Calculations on a (11-20)-oriented MgPb4S2Se3 surface (R3m) (4.2 Å film) with r²SCAN+rVV10 (remark: doubtful: the cells may differ in a second way, such as a distortion that only some of them made, so their differences needn't come from the stated change) yield a surface energy γ of 0.33 J/m^2.
Calculations on a (114)-oriented Fe5SiB2 surface (I4/mcm) with DFT (r2SCAN) yield a surface energy γ of 2.48 J/m^2.
Calculations on a (110)-oriented Sc4PdAg3 surface (P4/mmm) (4.7 Å film) with DFT (r2SCAN) yield a surface energy γ of 1.22 J/m^2.
Calculations on a (001)-oriented Li5Mg2Ag5 surface (C2/m) with DFT (r2SCAN) yield a surface energy γ of 0.73 J/m^2.